Simulation summary

1. monoclinic Ti4C2O in C2/m: DFT (r2SCAN) energy above hull 87 meV/atom, cohesive energy 6.66 eV/atom, states at Fermi level 0.41 per eV per atom, unenhanced Sommerfeld coefficient 6.86 mJ/(mol K²), density 4.85 g/cm³
2. tetragonal CaYRhAg in P4mm: DFT (r2SCAN) energy above hull 94 meV/atom, cohesive energy 4.12 eV/atom, states at Fermi level 0.62 per eV per atom, unenhanced Sommerfeld coefficient 5.88 mJ/(mol K²), density 6.36 g/cm³
3. BaCu2Ge in P63/mmc: DFT (r2SCAN) energy above hull 79 meV/atom, cohesive energy 3.71 eV/atom, states at Fermi level 0.38 per eV per atom, unenhanced Sommerfeld coefficient 3.64 mJ/(mol K²), density 6.34 g/cm³
4. hexagonal scandium trialuminide (ScAl3) in P63/mmc: DFT (r2SCAN) energy above hull 14 meV/atom, cohesive energy 4.17 eV/atom, states at Fermi level 0.24 per eV per atom, unenhanced Sommerfeld coefficient 2.28 mJ/(mol K²), density 3.06 g/cm³ [experiment: ScAl3 (Pm-3m): density 3.032 g/cm³ (X-ray density)]
5. rhombohedral CaRuIr2Ga4 in R-3m: DFT (r2SCAN) energy above hull 49 meV/atom, cohesive energy 4.78 eV/atom, states at Fermi level 0.36 per eV per atom, unenhanced Sommerfeld coefficient 6.88 mJ/(mol K²), density 9.98 g/cm³, formation energy with spin-orbit coupling -0.519 eV/atom
6. tetragonal Ag5Zn2Sn in I4/mmm: DFT (r2SCAN) energy above hull 95 meV/atom, cohesive energy 2.50 eV/atom, states at Fermi level 0.26 per eV per atom, unenhanced Sommerfeld coefficient 4.80 mJ/(mol K²), density 9.41 g/cm³, formation energy with spin-orbit coupling 0.068 eV/atom
7. orthorhombic BaRh3Pb6 in Cmcm: DFT (r2SCAN) energy above hull 0.0 meV/atom, cohesive energy 3.86 eV/atom, states at Fermi level 0.42 per eV per atom, unenhanced Sommerfeld coefficient 10.0 mJ/(mol K²), density 10.88 g/cm³, formation energy with spin-orbit coupling -0.321 eV/atom
8. YZr2Pb in Cmcm: DFT (r2SCAN) energy above hull 0.0 meV/atom, cohesive energy 5.03 eV/atom, states at Fermi level 0.45 per eV per atom, unenhanced Sommerfeld coefficient 4.20 mJ/(mol K²), density 7.57 g/cm³, formation energy with spin-orbit coupling -0.460 eV/atom
9. tetragonal CaScZn2 in P4/mmm: DFT (r2SCAN) energy above hull 62 meV/atom, cohesive energy 2.53 eV/atom, states at Fermi level 0.48 per eV per atom, unenhanced Sommerfeld coefficient 4.56 mJ/(mol K²), density 4.29 g/cm³
10. CuZnIrO4 in Imma: DFT (r2SCAN) energy above hull 86 meV/atom, cohesive energy 4.42 eV/atom, states at Fermi level 0.20 per eV per atom, unenhanced Sommerfeld coefficient 3.29 mJ/(mol K²), density 8.24 g/cm³, formation energy with spin-orbit coupling -1.028 eV/atom
11. tetragonal Yb7Ni4Sn13 in P4/m: DFT (r2SCAN) energy above hull 0.0 meV/atom, cohesive energy 3.69 eV/atom, states at Fermi level 0.71 per eV per atom, unenhanced Sommerfeld coefficient 40.3 mJ/(mol K²), density 8.89 g/cm³, formation energy with spin-orbit coupling -0.557 eV/atom
12. CoAl3 in Pnma: DFT (r2SCAN) energy above hull 16 meV/atom, cohesive energy 4.23 eV/atom, states at Fermi level 0.24 per eV per atom, unenhanced Sommerfeld coefficient 2.24 mJ/(mol K²), density 4.14 g/cm³
13. orthorhombic Sc6Co2Pt in Immm: DFT (r2SCAN) energy above hull 38 meV/atom, cohesive energy 4.81 eV/atom, states at Fermi level 0.69 per eV per atom, unenhanced Sommerfeld coefficient 14.67 mJ/(mol K²), density 5.69 g/cm³, formation energy with spin-orbit coupling -0.442 eV/atom
14. orthorhombic Mg2IrB6 in Pbam: DFT (r2SCAN) energy above hull 0.0 meV/atom, cohesive energy 5.62 eV/atom, states at Fermi level 0.04 per eV per atom, unenhanced Sommerfeld coefficient 0.90 mJ/(mol K²), density 6.02 g/cm³, formation energy with spin-orbit coupling -0.317 eV/atom
15. orthorhombic Pd6CuAl5 in Immm: DFT (r2SCAN) energy above hull 23 meV/atom, cohesive energy 4.68 eV/atom, states at Fermi level 0.34 per eV per atom, unenhanced Sommerfeld coefficient 9.7 mJ/(mol K²), density 8.27 g/cm³
16. tetragonal LaAlSi in I41md: DFT (r2SCAN) energy above hull 0.0 meV/atom, cohesive energy 4.81 eV/atom, states at Fermi level 0.11 per eV per atom, unenhanced Sommerfeld coefficient 0.78 mJ/(mol K²), density 4.67 g/cm³
17. Sc2AuGa in P4/mmm: DFT (r2SCAN) energy above hull 23 meV/atom, cohesive energy 4.33 eV/atom, states at Fermi level 0.51 per eV per atom, unenhanced Sommerfeld coefficient 4.80 mJ/(mol K²), density 7.74 g/cm³, formation energy with spin-orbit coupling -0.764 eV/atom
18. CuPd3O6 in Cmmm: DFT (r2SCAN) energy above hull 0.0 meV/atom, cohesive energy 3.90 eV/atom, states at Fermi level 0.12 per eV per atom, unenhanced Sommerfeld coefficient 2.9 mJ/(mol K²), density 7.27 g/cm³
19. CuSnOS in P4/nmm: r²SCAN+rVV10 energy above hull 359 meV/atom, cohesive energy 3.99 eV/atom, states at Fermi level 0.35 per eV per atom, unenhanced Sommerfeld coefficient 3.28 mJ/(mol K²), density 4.85 g/cm³, formation energy with spin-orbit coupling -0.601 eV/atom
20. monoclinic Sn3IrS8 in C2/m: r²SCAN+rVV10 energy above hull 35 meV/atom, cohesive energy 4.04 eV/atom, states at Fermi level 0.40 per eV per atom, unenhanced Sommerfeld coefficient 11.3 mJ/(mol K²), density 5.29 g/cm³, formation energy with spin-orbit coupling -0.486 eV/atom
21. WFe2Ni9 in P4/mmm: DFT (r2SCAN) energy above hull 43 meV/atom, cohesive energy 5.00 eV/atom, states at Fermi level 0.50 per eV per atom, unenhanced Sommerfeld coefficient 14.2 mJ/(mol K²), density 10.24 g/cm³, formation energy with spin-orbit coupling -0.065 eV/atom
22. orthorhombic CeNiScSe3 in Cmcm: DFT (r2SCAN) energy above hull 88 meV/atom, cohesive energy 5.05 eV/atom, states at Fermi level 0.03 per eV per atom, unenhanced Sommerfeld coefficient 0.42 mJ/(mol K²), density 6.34 g/cm³
23. tetragonal Sc2RuPt in P4/mmm: DFT (r2SCAN) energy above hull 0.0 meV/atom, cohesive energy 6.05 eV/atom, states at Fermi level 0.27 per eV per atom, unenhanced Sommerfeld coefficient 2.60 mJ/(mol K²), density 9.50 g/cm³, formation energy with spin-orbit coupling -1.026 eV/atom
24. orthorhombic TaNbZn in Cmmm: DFT (r2SCAN) energy above hull 92 meV/atom, cohesive energy 5.32 eV/atom, states at Fermi level 0.53 per eV per atom, unenhanced Sommerfeld coefficient 3.78 mJ/(mol K²), density 11.29 g/cm³, formation energy with spin-orbit coupling -0.038 eV/atom
25. tetragonal V3Cr2Ru in P4/mmm: DFT (r2SCAN) energy above hull 41 meV/atom, cohesive energy 4.73 eV/atom, states at Fermi level 0.44 per eV per atom, unenhanced Sommerfeld coefficient 6.24 mJ/(mol K²), density 7.71 g/cm³
26. monoclinic Mg17RhZn11 in Cm: DFT (r2SCAN) energy above hull 29 meV/atom, cohesive energy 1.87 eV/atom, states at Fermi level 0.28 per eV per atom, unenhanced Sommerfeld coefficient 19.1 mJ/(mol K²), density 3.94 g/cm³
27. rhombohedral Sr2CoReO6 in R-3: r²SCAN+U energy above hull 0.0 meV/atom, states at Fermi level 0.11 per eV per atom, unenhanced Sommerfeld coefficient 2.5 mJ/(mol K²), density 6.94 g/cm³, formation energy with spin-orbit coupling -2.427 eV/atom
28. Cs2Cu5Se4 in Cmcm: DFT (r2SCAN) energy above hull 12 meV/atom, cohesive energy 3.40 eV/atom, states at Fermi level 0.37 per eV per atom, unenhanced Sommerfeld coefficient 9.5 mJ/(mol K²), density 5.80 g/cm³
29. monoclinic VCrAs4 in Cm: DFT (r2SCAN) energy above hull 105 meV/atom, cohesive energy 3.52 eV/atom, states at Fermi level 0.23 per eV per atom, unenhanced Sommerfeld coefficient 3.30 mJ/(mol K²), density 6.90 g/cm³
30. cubic BaCu3Mn4O12 in Im-3: r²SCAN+U energy above hull 94 meV/atom, states at Fermi level 0.12 per eV per atom, unenhanced Sommerfeld coefficient 5.6 mJ/(mol K²), density 6.14 g/cm³
31. tetragonal Sr2Cu4AsP3 in P-4m2: DFT (r2SCAN) energy above hull 32 meV/atom, cohesive energy 3.84 eV/atom, states at Fermi level 0.33 per eV per atom, unenhanced Sommerfeld coefficient 7.8 mJ/(mol K²), density 5.76 g/cm³
32. CoCu2Al8 in C2/m: DFT (r2SCAN) energy above hull 108 meV/atom, cohesive energy 3.90 eV/atom, states at Fermi level 0.24 per eV per atom, unenhanced Sommerfeld coefficient 6.2 mJ/(mol K²), density 4.11 g/cm³